orthorhombic calcium copper oxide Ca2CuO3 (space group Immm), +1% uniaxial strain along [001] by HSE06 => lowest zone-centre optic mode frequency (negative when imaginary) 160.3 1/cm